Simulation summary

r²SCAN predicts that non-crystalline silicon yttrium oxynitride (Si₀.₇₈Y₀.₂₂O₀.₃₇₄N₁.₀₁₁) (remark: a learned potential made the glass) has a static dielectric constant of 11.376.
r²SCAN with HSE06 band edges gives a native Y interstitial in Y₂S₃ (space group No. 62) (in the growth that favours it most) (remark: further charges may be stable) a defect formation energy with E_F halfway between the VBM and CBM of 1.45 eV.
r²SCAN+rVV10 predicts that W2Se3S (space group P-6m2) has an energy above hull (E_hull) of 10 meV per atom, a cohesive energy E_c of 5.34 eV atom⁻¹, a density of 8.81 g/cm3 and a DFT+SOC formation energy of -0.655 eV atom⁻¹.
r²SCAN shifted to the HSE06 gap gives double perovskite Ba₂YbNbO₆ a RI (long-wavelength limit) of 1.93, an optical permittivity ε_opt of 3.73, an index of refraction at 589 nm of 1.96, an Abbe value of 53, a threshold energy for direct absorption of 1 per micrometer of 4.52 eV and a theoretical absorption edge offset above E_g of 0.00 eV.
r²SCAN predicts that Ba₂Rh₃PtSn₄ (space group No. 115) has an average Bader volume per Ba atom of 25.2 Å³, an average Bader volume per Rh atom of 23.8 Å³, an average Bader volume per Pt atom of 25.3 Å³ and an average Bader volume per Sn atom of 22.3 Å³.
r²SCAN+U predicts that Bi2MgFeO6 (space group R3) has a logarithmic volume derivative of the magnetic moment of 0.09 and an incompressibility K of 112 GPa.
r²SCAN + spin-orbit coupling gives ordered Tl₂Ge₀.₅Si₀.₅S₃ (space group No. 1) a spin-splitting energy ΔE (VB) of 4 meV and a conduction-band spin splitting of 41 meV.
r²SCAN gives LuBiO3 (space group R3c) a Raman shift Δν̃ of the most intense peak of 72 cm-1, a Raman peak area percent (strongest line) of 24, a scattering efficiency of the strongest Raman line of 870 ×10⁻⁹ per cm per sr, a spectrally integrated Raman efficiency (all bands) of 3600 ×10⁻⁹ per cm per sr and an average ion-clamped dielectric constant of 5.00.
r²SCAN predicts that a neutral Fe monovacancy in LaFeN₃ (space group No. 2) (Fe-rich) has an unrelaxed E_form of 2.41 eV and a change in total magnetic moment of 0.2 μB.
a learned potential predicts that non-crystalline aluminum silicon oxynitride (Al₀.₅₉Si₀.₄₁O₁.₁₅₇N₀.₃₆₅) has a density of 2.802 g/cm3, an atomic density of 83.343 atoms/nm³ and a mean cation coordination number of 4.192.
GGA-PBEsol predicts that Cu₂CdGeS₄ (space group No. 121) has a lowest optical phonon frequency at Γ (imaginary shown as negative) of 58.93 cm-1, an average κ_L at 300 K of 6.131 W/m·K, a lattice thermal conductivity perpendicular to the c axis at 300 K of 6.551 W/m·K, a c-axis phonon thermal conductivity κ_ph at T = 300 K of 5.293 W/m·K and an orientation-averaged phonon thermal conductivity at 300 K for isotopically pure material of 6.260 W/m·K.
optPBE-vdW predicts that a neutral Cu monovacancy (next to 8 Cu and 2 Si) in CaCu₁₁Si (space group No. 2) (26-atom cell, from the pure elements) (remark: doubtful: it includes the strain energy of another functional's geometry) has an energy of formation of 0.52 eV.
GGA-PBEsol gives a (101̄1) surface slab of Au₄InGa₂ (about 11 Å thick (on the ordered crystal's own axes), with Al for the outermost Ga) a DOS near E_F (about ±0.2 eV) of 0.318 states/eV per atom.
DD-RSH-CAM gives an O monovacancy in scheelite HfGeO₄ (remark: further charges may be stable) a charge-state transition level (2+/0) referenced to the VBM of 3.89 eV and a charge-state transition level (2+/0) under the CBM of 3.74 eV.
r²SCAN gives CrTi₃S₆(0001) (space group No. 148) (terminated by 3 S over Ti) a workfunction of 5.61 eV.
a learned potential predicts that amorphous Sb23As9Se68 (remark: the network and its density may be an artifact of the potential) has a density of 4.903 g/cm3 and an atomic density of 33.383 atoms/nm³.
r²SCAN+U gives K₂CaNiF₆ (space group No. 225) a net spin moment of 0.00 μB per atom.
r²SCAN+rVV10 gives Tl₂Cu₂TiTe₄ (space group No. 21) a principal EFG component V_zz at the Te site of 12.9 ×10²¹ V/m² and an asymmetry parameter of the electric field gradient at Te of 0.87.
r²SCAN predicts that BaPtZnGe₂ (space group No. 119) has an ε′(633 nm) of 4.8 and an imaginary permittivity ε″ at 633 nm of 22.
GGA-PBEsol predicts that RbNa₂H₃ (space group No. 71) has a transverse acoustic velocity v_T in polycrystalline form of 2.477 km/s and a Θ_D (elastic) of 311.0 K.
r²SCAN predicts that La₆GeSi₂ (space group No. 71) has a shortest Si–Si distance of 2.38 Å, a nearest-neighbour La–Si distance of 3.08 Å and a nearest-neighbour La–Ge distance of 3.20 Å.
SG4 gives PdPtNi₂GeSi (space group No. 99) a lowest optical phonon frequency at Γ (imaginary shown as negative) of 97.28 cm-1.
r²SCAN gives Sc₄C₂PS (space group No. 187) a color coordinate L* of 69, a CIELAB a* of -4, a colour coordinate b* of -2 and a chroma C* of 5.
r²SCAN predicts that V₆W₅Cr (space group No. 71) has a DOS at E_F with SOC of 0.76 per eV per atom and a cohesion energy calculated with SO coupling of 5.81 eV atom⁻¹.
r²SCAN gives SrAlSn3 (space group C2/m) a volume-specific absorption cross-section σ_abs/V of a small sphere in H₂O (400–700 nm) of 11 μm²/μm³ and a volume-specific absorption cross-section σ_abs/V of a small sphere in H₂O (700–1350 nm) of 3.4 μm²/μm³.
GGA-PBEsol gives ordered PbS₀.₆Se₀.₄ (space group No. 69) a theoretical gap between the highest occupied and lowest unoccupied levels of 0.147 eV.
r²SCAN+rVV10 gives Ag₂PbRhCl₈ (space group No. 2) a nearest-neighbour Rh–Cl distance of 2.35 Å, a nearest-neighbour Ag–Cl distance of 2.49 Å and a nearest-neighbour Pb–Cl distance of 2.76 Å.
r²SCAN gives β-quartz BeF₂ an average ion-clamped dielectric constant of 1.71.
r²SCAN predicts that KVO₂(SO₄) (space group No. 19) (at 300 K) has a cutoff frequency for 50% of the phonon heat transport in 100 nm grains of 66 cm-1 and a cutoff frequency for 90% of the phonon heat transport in 100 nm grains of 724 cm-1.
r²SCAN+U+rVV10 gives Cs₅RbZnCoO₅ (space group No. 8) an E_f of -1.37 eV atom⁻¹.
r²SCAN predicts that V3Ga2Al (space group Cmmm) has an E_f of -0.31 eV atom⁻¹.
BLYP predicts that MoF₅ (space group No. 12) (remark: it relaxed far from the starting structure) has a net spin moment of 0.00 μB per atom.